Na2MoO2S2 (space group C2/c) was studied in SevenNet-l3i5 (machine-learned potential) (remark: doubtful: it relaxed to a cell whose proportions differ from the given one's by over 8%), where its unit cell volume equals 633.0 Å³, its number of atoms in the cell equals 28 and its volume per atom equals 22.61 Å³.
Within r²SCAN, the Ba-Sr-In-Ga compound Ba4SrInGa5 (space group P-6m2) is found to have a volume of the unit cell (Z = 1) of 344.3 Å³.